DFT (r2SCAN) predicts that a neutral Gd monovacancy in hexagonal GdTa7O19 [P-6c2] (Gd-rich) has an unrelaxed E_form of 15.79 eV and a Δμ_tot of -8 Bohr magnetons.

DFT (r2SCAN) predicts that a neutral Os monovacancy in monoclinic OsSbSe [P21/c] (Os-rich) has an unrelaxed E_form of 2.61 eV and a Δμ_tot of 0.0 Bohr magnetons.

DFT (r2SCAN) predicts that a neutral Ir monovacancy in Cu3Au-type TiIr3 (Ir-rich) has an unrelaxed E_form of 3.27 eV and a Δμ_tot of 0.0 Bohr magnetons.

DFT (r2SCAN) gives a neutral La vacancy in dhcp La [P63/mmc] (site 2a at 0 0 0, La-rich) an unrelaxed E_form of 1.57 eV.

DFT (r2SCAN) predicts that a neutral Cu monovacancy in ε-tricopper antimonide (site 2a at 0.25 0.25 0.22, Cu-rich) has an unrelaxed E_form of -0.13 eV and a Δμ_tot of 0.0 Bohr magnetons.

r2SCAN+rVV10 predicts that a neutral Ba monovacancy in orthorhombic BaPdS2 [Cmcm] (Ba-rich) has an unrelaxed E_form of 6.85 eV and a Δμ_tot of 2 Bohr magnetons.

DFT (r2SCAN) predicts that a neutral P monovacancy in orthorhombic NbCoP [Pnma] (P-rich) has an unrelaxed E_form of 4.06 eV and a Δμ_tot of -3.8 Bohr magnetons.

DFT (r2SCAN) gives a neutral Ti monovacancy in quadruple perovskite calcium copper titanate (Ti-rich) an unrelaxed E_form of 15.83 eV and a Δμ_tot of 2 Bohr magnetons.

DFT (r2SCAN) gives a neutral Ti monovacancy in tetragonal Ba4Zr3TiO12 [I4mm] (Ti-rich) an unrelaxed E_form of 18.23 eV and a Δμ_tot of 2 Bohr magnetons.

DFT (r2SCAN) gives a neutral Ru vacancy in SrRu2O6 [P-31m] (Ru-rich) an unrelaxed E_form of 10.69 eV.

DFT (r2SCAN) predicts that a neutral Pt monovacancy in L10 platinum manganese (Pt-rich) has an unrelaxed E_form of 2.58 eV and a Δμ_tot of 0.0 Bohr magnetons.

DFT (r2SCAN) predicts that a neutral U monovacancy in orthorhombic UFe2B6 [Immm] (U-rich) has an unrelaxed E_form of 3.77 eV and a Δμ_tot of 2.6 Bohr magnetons.

DFT (r2SCAN) gives a neutral Ge vacancy in alpha-Ga4GeO8 [C2/m] (Ge-rich) an unrelaxed E_form of 12.93 eV.

DFT (r2SCAN) predicts that a neutral Cu vacancy in Cu2P7 [C2/m] (site 4i at 0.38 0 0.21, Cu-rich) has an unrelaxed E_form of 1.31 eV.

DFT (r2SCAN) predicts that a neutral N vacancy in Ba2CaC6O6N6 [R-3] (N-rich) has an unrelaxed E_form of 4.79 eV and a Δμ_tot of 1 Bohr magnetons.

DFT (r2SCAN) predicts that a neutral S vacancy in Cu2ZnSnS4 [I-4] (S-rich) has an unrelaxed E_form of 3.09 eV and a Δμ_tot of 0.0 Bohr magnetons.